DFT results

Q: What does r2SCAN+rVV10 give for HgCdTe2 [R3m]?
A: The m* of holes parallel to the (001) plane is 0.47 mₑ and the hole effective mass along [001] is 0.72 mₑ.

Task: estimate the r2SCAN+U result for VNiFrF6 [Imma, #74].
Answer: hole effective mass along [001] 32 mₑ and hole eff. mass (b direction) 46 mₑ

Task: estimate the r2SCAN+U+rVV10 result for CrK3Rb3Cl8 [C2/m, #12].
Answer: hole mass 13° off the a-axis 23 mₑ

Task: estimate the r2SCAN+rVV10 result for CsK2AgS2 [Pnnm].
Answer: hole mass along the a-axis 1.6 mₑ, hole eff. mass (b direction) 1.9 mₑ and hole effective mass along [001] 16 mₑ

Q: What does r2SCAN+rVV10 give for Bi(TeO3)I [P21/c]?
A: The hole effective mass at 4° from the c axis is 1.1 mₑ, the hole eff. mass (b direction) is 8.4 mₑ and the hole effective mass mh* at 4° from the (100) normal is 11 mₑ.

Task: estimate the r2SCAN+U result for Mn2Cu5O10 [P-1, #2].
Answer: hole mass 8° off the a-axis 4.5 mₑ and effective hole mass at 7 degrees from the direction perpendicular to the a–c plane 10 mₑ

Task: estimate the r2SCAN+U result for FeSr3LiO6 [R-3c, #167].
Answer: m* of holes parallel to the (001) plane 4.3 mₑ and hole effective mass along [001] 2.0 mₑ

Q: What does r2SCAN+rVV10 give for ZrSrNa2Cl8 [P2/m, #10]?
A: The hole mass mh at 5 degrees from [101] is 0.83 mₑ and the hole mass mh at 2 degrees from [10−1] is 18 mₑ.

Task: estimate the r2SCAN+rVV10 result for C34H28CoN4O10 [P-1, #2].
Answer: hole effective mass along [011] 6.7 mₑ

Task: estimate the r²SCAN result for SnRb2O2 [P2_12_12_1, #19].
Answer: hole mass along the a-axis 1.8 mₑ, hole eff. mass (b direction) 2.0 mₑ and hole effective mass along [001] 2.4 mₑ

Task: estimate the r2SCAN+U result for MnCrGeO6 [P42nm].
Answer: m* of holes parallel to the (001) plane 7.4 mₑ and hole effective mass along [001] 8.7 mₑ

Q: What does r²SCAN give for KGdCuO3 [C2/m]?
A: The hole eff. mass (b direction) is 0.31 mₑ and the hole mass 3° off the a-axis is 23 mₑ.

Q: What does r²SCAN give for WTlAsO6 [Ima2, #46]?
A: The hole eff. mass (b direction) is 2.1 mₑ, the hole mass along the a-axis is 4.5 mₑ and the hole effective mass along [001] is 4.9 mₑ.

Q: What does r2SCAN+rVV10 give for C14H14N2Na2O5 [Pc, #7]?
A: The hole eff. mass (b direction) is 4.1 mₑ and the hole effective mass along [001] is 4.4 mₑ.

Task: estimate the r2SCAN+rVV10 result for GaSF [Pmn2_1, #31].
Answer: hole eff. mass (b direction) 0.75 mₑ, hole effective mass along [001] 3.4 mₑ and hole mass along the a-axis 7.5 mₑ

Task: estimate the r2SCAN+rVV10 result for FeNiRb2S4 [Fddd, #70].
Answer: hole mass along the a-axis 0.30 mₑ and hole effective mass along [001] 0.92 mₑ